{"formula": "Ba2Ag3ZnIn4", "sg": "P-4m2", "xc": "r2SCAN", "mean Bader charge on barium atoms [e]": 1.28, "mean Bader charge on silver atoms [e]": -0.66, "mean Bader charge on zinc atoms [e]": -0.26, "mean Bader charge on indium atoms [e]": -0.08}
{"formula": "Ca2Ni15Cu2", "sg": "R-3m", "xc": "r2SCAN", "mean Bader charge on calcium atoms [e]": 1.37, "mean Bader charge on nickel atoms [e]": -0.19, "mean Bader charge on copper atoms [e]": 0.05}
{"formula": "SrSb2S4", "sg": "P2_1/c", "xc": "r²SCAN+rVV10", "mean Bader charge on strontium atoms [e]": 1.58, "mean Bader charge on antimony atoms [e]": 1.26, "mean Bader charge on sulfur atoms [e]": -1.02}
{"formula": "LaPuZn2Sb2O2", "sg": "P4mm", "xc": "r2SCAN", "mean Bader charge on lanthanum atoms [e]": 1.98, "mean Bader charge on plutonium atoms [e]": 1.96, "mean Bader charge on zinc atoms [e]": 0.35, "mean Bader charge on antimony atoms [e]": -0.97, "mean Bader charge on oxygen atoms [e]": -1.35}
{"formula": "KB21H18", "sg": "C2", "xc": "r2SCAN", "mean Bader charge on potassium atoms [e]": 0.90, "mean Bader charge on boron atoms [e]": 0.48, "mean Bader charge on hydrogen atoms [e]": -0.61}
{"formula": "CuSbO3F", "sg": "P-1", "xc": "r²SCAN+U", "mean Bader charge on copper atoms [e]": 1.30, "mean Bader charge on antimony atoms [e]": 3.09, "mean Bader charge on oxygen atoms [e]": -1.21, "mean Bader charge on fluorine atoms [e]": -0.75}
{"formula": "Cs2HfSeS2", "sg": "Cmcm", "xc": "r²SCAN+rVV10", "mean Bader charge on cesium atoms [e]": 0.81, "mean Bader charge on hafnium atoms [e]": 2.12, "mean Bader charge on selenium atoms [e]": -1.22, "mean Bader charge on sulfur atoms [e]": -1.26}
{"formula": "Y2MnIr4P3", "sg": "P-4m2", "xc": "r2SCAN", "mean Bader charge on yttrium atoms [e]": 1.80, "mean Bader charge on manganese atoms [e]": 0.71, "mean Bader charge on iridium atoms [e]": -0.87, "mean Bader charge on phosphorus atoms [e]": -0.28}